DFT results

compound, symmetry, case, functional, V/N [Å³/atom]
Pt3TeS3Se2, P3m1, -3% biaxial strain in the (0001) plane, rev-vdW-DF2, 20